First-principles data

Calculations on tetragonal CsAu3Ga4 intermetallic (space group No. 123) with r2SCAN+rVV10 yield a net magnetic moment per formula unit of 0.00 μB.
Calculations on hexagonal MgS (magnesium sulfide) (space group No. 194) with r2SCAN meta-GGA yield a net magnetic moment per formula unit of 0.00 μB.
Calculations on triclinic Co2Pt3Ni intermetallic (space group No. 1) with GGA-PBEsol (remark: another spin order may be lower) yield a net magnetic moment per formula unit of 5.30 μB.
With optB88-vdW, we obtain for tetragonal HfNbTe (hafnium niobium telluride) (space group No. 129) a net magnetic moment per formula unit of 0.00 μB.
Calculations on CrMo2Se4S2 (space group Pc) with r2SCAN+rVV10 yield a net magnetic moment per formula unit of 0.00 μB.
Calculations on trigonal BaNiC2O6 (space group No. 163) with r2SCAN meta-GGA yield a net magnetic moment per formula unit of 0.00 μB.
Calculations on cubic Ac3In intermetallic (space group No. 221) with GGA-PBEsol yield a net magnetic moment per formula unit of 0.00 μB.
Calculations on monoclinic W2Re3B2 (tungsten rhenium boride) (space group No. 15) with r2SCAN meta-GGA yield a net magnetic moment per formula unit of 0.00 μB.
With r2SCAN meta-GGA, we obtain for hexagonal Sr5Bi3 intermetallic (space group No. 193) (remark: the magnetic order is undecided) a net magnetic moment per formula unit of 1.0 μB.
With GGA-PBEsol, we obtain for monoclinic Ba6CoNi2Ge3 (barium cobalt nickel germanide) (space group No. 8) (remark: another spin order may be lower) a net magnetic moment per formula unit of 0.80 μB.
Calculations on tetragonal Pt2FeGa intermetallic (space group No. 139) with r2SCAN meta-GGA yield a net magnetic moment per formula unit of 3.5 μB.
With r2SCAN+rVV10, we obtain for Th2N2ClF (space group P4/nmm) a net magnetic moment per formula unit of 0.00 μB.
Calculations on Ag2PtCl6 (space group P-31m) with DFT-LDA yield a net magnetic moment per formula unit of 0.00 μB.
Calculations on triclinic NbZnMgLaN4 (space group No. 1) with r2SCAN meta-GGA yield a net magnetic moment per formula unit of 0.00 μB.
Calculations on orthorhombic CeRuB2 (cerium ruthenium boride) (space group No. 62) with r2SCAN meta-GGA yield a net magnetic moment per formula unit of 0.00 μB.
With r2SCAN+U, we obtain for Cu2CrTi3(PO4)6 (space group R3) a net magnetic moment per formula unit of 2.00 μB.
Calculations on monoclinic DyNiPtO4 (dysprosium nickel platinum oxide) (space group No. 15) with r2SCAN+U (remark: 4f moments left out; the magnetic order is undecided) yield a net magnetic moment per formula unit of 0.00 μB.
Calculations on AuGaSe2 (space group Cc) with r2SCAN+rVV10 yield a net magnetic moment per formula unit of 0.00 μB.
With r2SCAN meta-GGA, we obtain for orthorhombic MgS2 (magnesium sulfide) (space group No. 58) a net magnetic moment per formula unit of 0.00 μB.
Calculations on CoTiO3 (space group R-3) with B3LYP (remark: in its own antiferromagnetic order) yield a net magnetic moment per formula unit of 0.00 μB.
With r2SCAN meta-GGA, we obtain for orthorhombic La2HfO4 (lanthanum hafnium oxide) (space group No. 55) a net magnetic moment per formula unit of 0.00 μB.
Calculations on MgMn3Se2Te2 (space group P3m1) with r2SCAN meta-GGA (remark: another spin order may be lower) yield a net magnetic moment per formula unit of 15.00 μB.
With GGA-PBE, we obtain for LuAl(BO3)2 (space group R-3) a net magnetic moment per formula unit of 0.00 μB.
With r2SCAN+rVV10, we obtain for rhombohedral Ag2CdSn3Se8 (silver cadmium tin selenide) (space group No. 166) a net magnetic moment per formula unit of 0.00 μB.
Calculations on orthorhombic Sc2S2ICl (space group No. 25) with r2SCAN+D3 yield a net magnetic moment per formula unit of 0.00 μB.
Calculations on rhombohedral Y2Zn16In intermetallic (space group No. 160) with r2SCAN meta-GGA yield a net magnetic moment per formula unit of 0.00 μB.
Calculations on monoclinic ScTi4S5 (scandium titanium sulfide) (space group No. 5) with r2SCAN meta-GGA yield a net magnetic moment per formula unit of 0.00 μB.
With r2SCAN meta-GGA, we obtain for PaO2 (space group Fm-3m) a net magnetic moment per formula unit of 0.00 μB.
Calculations on hexagonal MgSHI (space group No. 186) with r2SCAN+rVV10 yield a net magnetic moment per formula unit of 0.00 μB.
With r2SCAN+rVV10, we obtain for orthorhombic AgTaWO6 (silver tantalum tungsten oxide) (space group No. 46) a net magnetic moment per formula unit of 0.00 μB.
Calculations on rhombohedral AlErB2O6 (space group No. 148) with PBEsol+SOC (remark: another spin order may be lower) yield a net magnetic moment per formula unit of 2.86 μB.
With GGA-PBE, we obtain for monoclinic La2Fe2S5 (lanthanum iron sulfide) (space group No. 4) a net magnetic moment per formula unit of 0.00 μB.